Computed values

| compound | symmetry | functional | remark | result |
|---|---|---|---|---|
| Sc₃Sn₇ | Cmmm | r²SCAN | - | total spin moment 0.00 μB/formula unit |
| Ta₃Ga₇Al₂ | C2/m | r²SCAN | - | net magnetic moment 0.00 μB per formula unit |
| Co₃InSnS₂ | R-3m | r²SCAN | - | total magnetic moment per formula unit 0.00 μB |
| gadolinium fluorosulfide (GdSF) | P4/nmm | GGA-PBE | - | net moment per formula unit 0.00 μB |
| HgZn₃S₄ | I-42m | r²SCAN | - | total magnetic moment 0.00 μB per formula unit |
| Rb2VF5 | Immm | GGA-PBEsol | another spin order may be lower | total spin moment 2.0 μB per formula unit |
| MgVBe₂ | P3m1 | r²SCAN | - | total magnetic moment 1.18 μB/formula unit |
| La₂Fe₁₇ | R-3m | r²SCAN | - | magnetic moment per formula unit 41.81 μB |
| Heusler Co₂MnSb | - | GGA-PBE | - | magnetic moment 6.00 μB/formula unit |
| Co₃Ga₂ | P4/mmm | GGA-PBEsol | - | net moment 2.11 μB per formula unit |
| K₂MoCl₄Br₂ | C2/m | HSE | another spin order may be lower | magnetic moment 2.00 μB/formula unit |
| Li₂UTe₃ | C2/m | PBEsol+U | - | magnetic moment per formula unit 2.00 μB |
| Mg₂NiZn₃ | R-3m | r²SCAN | - | total magnetic moment 0.00 μB per formula unit |
| ScPdH | P4/nmm | GGA-PBEsol | - | total spin moment 0.00 μB/formula unit |
| NiGe2 | Fm-3m | GGA-PBEsol | - | total magnetic moment 0.00 μB/formula unit |
| infinite-layer SrFeO₂ | - | GGA-PBE | other calculations of this phase find no net moment | magnetic moment 3.21 μB per formula unit |
| BaNi3Si2 | P63/mmc | r²SCAN | - | total magnetic moment 0.00 μB/formula unit |
| YAuS2 | R-3m | r²SCAN | - | net magnetic moment 0.00 μB/formula unit |
| SrRuFeB2 | I-4m2 | HSE | another spin order may be lower | total magnetic moment 2.01 μB/formula unit |
| Cu₂CrCl₆ | R3 | rev-vdW-DF2 | another spin order may be lower | net moment per formula unit 2.00 μB |
| Mg₃CuO₄ | Cmmm | HISS | other calculations of this phase find no net moment | total magnetic moment 1.00 μB per formula unit |
| NbCo₂ | I4/mmm | r2SCAN+D3 | - | magnetic moment 0.00 μB per formula unit |
| HfZrVSe6 | R3 | MGGAC | another spin order may be lower | net magnetic moment per formula unit 1.10 μB |
| K2EuSiSe5 | P21/c | vdW-DF3-opt2 | in its own antiferromagnetic order | total magnetic moment per formula unit 0.00 μB |